DFT results

According to r2SCAN+U, a (100)-oriented surface of double perovskite CaFeTi2O6 (terminated by Ca2Fe2O4 over 3 O and, on the other side, terminated by 3 O over O) has a mean surface energy of 1.26 J/m² and a mean tensile surface stress averaged over directions of 0.8 N/m.

According to r2SCAN+rVV10, a (101)-oriented surface of Al2SeS2 (I41md, tetragonal) (terminated by half a plane of Al over Se and, on the other side, terminated by half a plane of Al over 3 S) has a mean surface energy of 0.71 J/m² and a mean tensile surface stress averaged over directions of -0.4 N/m.

At the r2SCAN meta-GGA level, a (0001)-oriented surface of Nb2Zn3Al (R-3m, rhombohedral) (terminated by Nb over Al and, on the other side, terminated by 3 Zn over Nb) shows a mean surface energy of 2.00 J/m² and a mean tensile surface stress averaged over directions of 2.0 N/m.

According to r2SCAN meta-GGA, a (100)-oriented surface of L12 VCo3 (terminated by VCo over 2 Co and, on the other side, terminated by 2 Co over VCo) has a mean surface energy of 2.74 J/m² and a mean tensile surface stress averaged over directions of 1.4 N/m.

At the r2SCAN meta-GGA level, a (100)-oriented surface of ordered Mg0.5Zn0.5S (P-4m2, tetragonal) (terminated by MgS over ZnS and, on the other side, terminated by ZnS over MgS) shows a mean surface energy of 0.60 J/m² and a mean tensile surface stress averaged over directions of 0.2 N/m.

According to r2SCAN meta-GGA, the (10-10) surface of Y6Ni20P13 (P-6) (ending in Ni over NiP and, on the other side, ending in Y over P) has a mean surface energy of 1.60 J/m² and a mean tensile surface stress averaged over directions of 1.1 N/m.

According to r2SCAN meta-GGA, a (110)-oriented surface of YSi3 (I4/mmm, tetragonal) (terminated by Si over Si and Y and, on the other side, terminated by YSi2 over Si) has a mean surface energy of 1.02 J/m² and a mean tensile surface stress averaged over directions of 1.7 N/m.

According to r2SCAN meta-GGA, a (110)-oriented surface of Gd2Cu2In (P4/mbm, tetragonal) (terminated by Gd over 2 In and, on the other side, terminated by Cu over Gd2Cu2) has a mean surface energy of 1.27 J/m² and a mean tensile surface stress averaged over directions of 1.1 N/m.

According to r2SCAN meta-GGA, a (10-10)-oriented surface of Li8TaNb7O24 (R3, rhombohedral) (terminated by 4 O over Li4TaNb3O4 and, on the other side, terminated by 4 O over Li4Nb4O4) has a mean surface energy of 1.19 J/m², a filled surface states above valence top of 0.20 eV, an empty surface states below conduction bottom of 0.56 eV and a mean tensile surface stress averaged over directions of -0.1 N/m.

At the r2SCAN meta-GGA level, a (001)-oriented surface of Ba2Ag4In3Sn (P-4m2, tetragonal) (terminated by In over 2 Ag and, on the other side, terminated by Ba over Ag) shows a mean surface energy of 0.79 J/m² and a mean tensile surface stress averaged over directions of 0.1 N/m.

According to r2SCAN meta-GGA, a (11-1)-oriented surface of SrLaO2(O2) (Cm, monoclinic) (terminated by O over O and SrLa) has a mean surface energy of 0.58 J/m² and a mean tensile surface stress averaged over directions of 0.7 N/m.

According to r2SCAN+rVV10, a (001)-oriented surface of AgCuHgSnTe4 (I-4, tetragonal) (terminated by half a plane of AgCu over 2 Te) has a mean surface energy of 0.49 J/m² and a mean tensile surface stress averaged over directions of 0.2 N/m.